At the PBE level, GePbSTe [Pc] shows a unit-cell volume of 449.4 Å³ and a number of formula units Z of 4.

According to HSE06, C3N8Si3 [P-6] has a cell volume of 113.3 Å³, a number of formula units Z of 1 and a volume per atom of 8.096 Å³.